Simulation summary

crystal, space group, theory, refractive index calculated with the PBEsol functional, birefringence Δn calculated with PBEsol
orthorhombic NaLaSnSe4, "Ama2, No. 40", "PBEsol, on the structure from r2SCAN+rVV10, of the electrons alone, at long wavelengths", 2.810, 0.061